Calculated properties

| Crystal | Space group | Method | Result |
|---|---|---|---|
| NaLiS2 | #156 | PET-OMat-S (machine-learned potential) | cell volume 157.7 Å³; number of formula units Z 2 |
| 2H-germanium | - | GFN1-xTB (tight binding) | unit cell volume (4 atoms) 97.37 Å³; volume per atom 24.34 Å³ |